DFT results

Calculations on ZnAu2Pd2 (I4/mmm, no. 139) with AM05 yield a volume of the conventional unit cell (Z = 2) of 151.0 Å³. Calculations on AlLa2Si3 (Imm2, no. 44) with r2SCAN+rVV10 yield a volume of the conventional unit cell (Z = 2) of 266.3 Å³. Calculations on Hf3WTi2 (P4/mmm, no. 123) with r2SCAN meta-GGA yield a volume of the unit cell (6 atoms) of 116.8 Å³. Calculations on ScCuS2 (I-42d, no. 122) with MACE-MPA-0 (machine-learned potential) yield a volume of the conventional unit cell (16 atoms) of 343.6 Å³. With r2SCAN meta-GGA, we obtain for SnBeNa2S4 (I-4, no. 82) a unit cell volume of 358.9 Å³ and a number of formula units Z of 2. With PET-MAD-S 1.6+D3(BJ) (machine-learned potential), we obtain for Na3LuF6 (R3) a cell volume (hexagonal axes, Z = 3) of 412.9 Å³ and a volume per atom of 13.76 Å³. With PET-OMat-S (machine-learned potential), we obtain for Cu7Ag2 (Immm, no. 71) a unit cell volume of 237.6 Å³ and a number of formula units Z of 2. With TM, we obtain for Ir2BaSi2 (I4/mmm, no. 139) a cell volume (Z = 2) of 196.0 Å³ and a volume per atom of 19.60 Å³. With r2SCAN meta-GGA, we obtain for LaBa2Na5O6 (Cm, no. 8) a cell volume V (Z = 2) of 483.8 Å³. With rev-vdW-DF2, we obtain for GeSiCSn (P3m1, no. 156) a cell volume (8 atoms) of 147.7 Å³. Calculations on CoP3 (Im-3) with MACE-MPA-0 (a learned potential that was trained on PBE), at its own relaxed structure and not DFT's yield a conventional cell volume (Z = 8) of 465.0 Å³. Calculations on Li3AgCl4 (R3m) with r2SCAN meta-GGA yield a cell volume V (hexagonal axes) of 524.6 Å³ and a number of formula units Z of 3. Calculations on Pt2MnSi (Pnma) with r2SCAN meta-GGA yield a unit-cell volume of 243.7 Å³ and a number of formula units Z of 4. With DFT (PBEsol), we obtain for Ru2HfP2 (I4/mmm, no. 139) a cell volume V of 142.6 Å³, a number of atoms in the cell of 10 and a volume per atom of 14.26 Å³. Calculations on zinc-blende ZnS (F-43m) with MS2 yield a unit cell volume of 156.9 Å³, a number of atoms in the cell of 8 and a volume per atom of 19.61 Å³. Calculations on Mn2B (Fddd, no. 70) with DFT (PBEsol) yield a conventional cell volume of 408.3 Å³, a number of formula units Z of 16 and a volume per atom of 8.507 Å³.